First-principles data

## PtNi2 (No. 71)
MEAM (force field) results
cell volume (6 atoms): 73.72 Å³

## CuAlSTe (I212121)
optPBE-vdW results
unit cell volume: 375.9 Å³
number of formula units Z: 4
volume per atom: 23.49 Å³

## ordered Al0.25Ga0.75Bi (No. 215)
DFT-PBE results
unit cell volume: 268.0 Å³
number of atoms in the cell: 8
volume per atom: 33.50 Å³

## In6Ga2PtO8 (No. 225)
DFT (LDA) results
volume of the conventional unit cell: 974.5 Å³
number of atoms in the cell: 68

## CaSi2 (Fm-3m)
vdW-DF-C09 results
cell volume (Z = 4): 284.0 Å³
volume per atom: 23.67 Å³

## Cr4NiGaC2 (No. 187)
PET-OMat-S (machine-learned potential) results
volume of the conventional unit cell: 85.59 Å³
number of formula units Z: 1
volume per atom: 10.70 Å³

## Zr2Ag3 (No. 129)
r²SCAN+D3(BJ)-ATM results
volume of the conventional unit cell: 191.2 Å³
number of atoms in the cell: 10
volume per atom: 19.12 Å³

## TiTaMoCo9 (No. 99)
DFT-PBEsol results
unit-cell volume (12 atoms): 134.2 Å³

## Zr2Co (No. 140)
DFT-PBEsol results
unit-cell volume: 211.8 Å³
number of atoms in the cell: 12
volume per atom: 17.65 Å³

## KSb3O4Br2 (Amm2)
DFT-r2SCAN results
unit cell volume: 392.4 Å³
number of atoms in the cell: 20
volume per atom: 19.62 Å³

## Nb3C2 (No. 167)
DFT-r2SCAN results
unit-cell volume (hexagonal axes, 30 atoms): 390.4 Å³
volume per atom: 13.01 Å³

## tetragonal barium carbide (No. 139)
DFT-r2SCAN results
unit cell volume (Z = 2): 138.8 Å³
volume per atom: 23.13 Å³

## spinel cadmium indate
PET-OMat-S (machine-learned potential) results
volume of the unit cell: 813.2 Å³
number of formula units Z: 8

## Ti3Pd2 (No. 123)
DFT-r2SCAN results
cell volume V: 158.0 Å³
number of atoms in the cell: 10

## ordered Mg0.5Zn0.5Se (No. 156)
r²SCAN+D3(BJ) results
cell volume: 96.31 Å³
number of atoms in the cell: 4
volume per atom: 24.08 Å³

## powellite (calcium molybdate)
DFT-PBEsol results
unit cell volume: 306.3 Å³
number of formula units Z: 4
volume per atom: 12.76 Å³